rhombohedral MoTi2NbN4 (molybdenum titanium niobium nitride) (space group R3m, No. 160) by SevenNet-0 (machine-learned potential) → formation energy -1.2 eV per atom